DFT results

When stannite Ag$_{2}$ZnSiSe$_{4}$ (I$\bar{4}$2m, tetragonal) is calculated with SevenNet-0 (machine-learned potential), the conventional cell volume is 402.2 Å³ and the number of formula units Z is 2.

When CaC$_{6}$ (Pm$\bar{3}$m, cubic) is calculated with r²SCAN, the volume of the unit cell (7 atoms) is 62.88 Å³.

When Cs$_{2}$Tl$_{7}$F$_{9}$ (R3, rhombohedral) is calculated with r²SCAN, the unit cell volume (hexagonal axes, Z = 3) is 1282 Å³.

When α′-CoFe is calculated with r²SCAN+rVV10, the cell volume (2 atoms) is 22.64 Å³.

When Sn$_{2}$S$_{2}$SeTe (P3m1, trigonal) is calculated with r²SCAN+rVV10, the unit cell volume is 156.6 Å³ and the number of formula units Z is 1.

When defect chalcopyrite CdGa$_{2}$Te$_{4}$ is calculated with HSE06+D3, the cell volume V is 427.1 Å³, the number of formula units Z is 2 and the volume per atom is 30.51 Å³.

When Ba$_{3}$GeBr$_{2}$ (Immm, orthorhombic) is calculated with r²SCAN, the cell volume V (Z = 2) is 474.0 Å³.

We ran PET-OMat-S (machine-learned potential) on RuCoSi4 (R-3m) and found that its volume of the unit cell (hexagonal axes, 18 atoms) is 252.8 Å³.

We ran rVV10 on YInP$_{2}$ (P4/mmm, tetragonal) and found that its unit cell volume is 92.01 Å³ and its number of atoms in the cell is 4.

When LiGaSe$_{2}$ (P$\bar{4}$m2, tetragonal) is calculated with SevenNet-l3i5 (machine-learned potential), the cell volume is 95.24 Å³ and the number of atoms in the cell is 4.

We ran MS2 on CuAu-ordered Ga$_{0.5}$Al$_{0.5}$N and found that its unit cell volume is 43.18 Å³ and its number of atoms in the cell is 4.

We ran r²SCAN+rVV10 on YCu$_{2}$Ga$_{3}$ (P6/mmm, hexagonal) and found that its volume of the conventional unit cell is 95.64 Å³ and its number of atoms in the cell is 6.

We ran r²SCAN on Ca$_{2}$IrAlO$_{6}$ (C2/m, monoclinic) and found that its cell volume V is 217.3 Å³ and its number of formula units Z is 2.

We ran GGA-PBEsol on Sr2P2O7 (C2/m) and found that its conventional cell volume is 322.7 Å³ and its number of formula units Z is 2.

We ran r²SCAN+SOC on Sc2PdCuAl4 (Amm2) and found that its unit-cell volume is 268.0 Å³ and its number of atoms in the cell is 16.

We ran GGA-PBEsol on Ti$_{6}$AlGaC (F$\bar{4}$3m, cubic) and found that its unit cell volume is 537.6 Å³ and its number of formula units Z is 4.

We ran GGA-PBEsol on TaCoGe (P4/nmm, tetragonal) and found that its cell volume V is 82.92 Å³ and its number of atoms in the cell is 6.

We ran HSE on cubic perovskite CsMgF$_{3}$ and found that its unit cell volume is 74.65 Å³ and its number of formula units Z is 1.

When CsHF (C2/m, monoclinic) is calculated with PBEsol+D4, the cell volume V (12 atoms) is 263.4 Å³ and the volume per atom is 21.95 Å³.

When MgZn$_{3}$Bi$_{2}$S (P4/mmm, tetragonal) is calculated with PET-MAD-S 1.6 (machine-learned potential), the volume of the unit cell (Z = 1) is 178.4 Å³.

When ZrTaC (C2/m) is calculated with r²SCAN, the volume of the unit cell is 184.3 Å³ and the number of atoms in the cell is 12.

We ran r²SCAN on BaSrTa2N2O4 (I4mm) and found that its volume of the unit cell is 277.7 Å³ and its number of formula units Z is 2.

When TeSe (Imma, orthorhombic) is calculated with GGA-PBEsol, the cell volume V is 425.4 Å³ and the number of atoms in the cell is 16.

When In$_{3}$Al$_{2}$As$_{5}$ (R3m, rhombohedral) is calculated with GGA-PBEsol, the cell volume V (hexagonal axes) is 778.9 Å³, the number of formula units Z is 3 and the volume per atom is 25.96 Å³.

When BaPbCdO$_{2}$Br$_{2}$ (Cm, monoclinic) is calculated with SevenNet-l3i5 (machine-learned potential), the volume of the unit cell (Z = 2) is 365.4 Å³.

We ran r²SCAN on La2Mo4O15 (P21/c) and found that its unit cell volume (Z = 4) is 1239 Å³.

We ran GGA-PBE on Ti2GeSi3 (C2) and found that its volume of the unit cell is 175.9 Å³ and its number of formula units Z is 2.

When YAu$_{5}$ (P4/mmm, tetragonal) is calculated with GGA-PBEsol, the volume of the conventional unit cell is 112.6 Å³ and the number of formula units Z is 1.

We ran GGA-PBE on SnSiC$_{2}$ (P6$_{3}$mc, hexagonal) and found that its cell volume is 106.8 Å³, its number of formula units Z is 2 and its volume per atom is 13.35 Å³.

When RuIrGa$_{2}$ (Fm$\bar{3}$m, cubic) is calculated with LDA, the unit cell volume is 211.9 Å³ and the number of atoms in the cell is 16.

When NaCa$_{3}$MnO$_{5}$ (C2/m, monoclinic) is calculated with r²SCAN+U, the unit cell volume (40 atoms) is 507.2 Å³.

We ran r²SCAN on Mn$_{3}$PdGe$_{4}$ (R3, rhombohedral) and found that its conventional cell volume (hexagonal axes, Z = 3) is 355.4 Å³ and its volume per atom is 14.81 Å³.